HSE06 + spin-orbit coupling predicts that BaAsF [Cmcm] has an intrinsic conductivity per unit relaxation time (σ/τ) at T = 300 K of 250 ×10¹⁸ per Ω m s, an intrinsic conductivity per unit relaxation time (σ/τ) at T = 600 K of 250 ×10¹⁸ per Ω m s and an intrinsic conductivity per unit relaxation time (σ/τ) at T = 900 K of 250 ×10¹⁸ per Ω m s.